Computed values

- ordered Mo0.5W0.5B2 (space group R3m): RPA@r²SCAN E_rel (reference: R-3m ordering, 14% unlike pairs) -1.411 meV atom⁻¹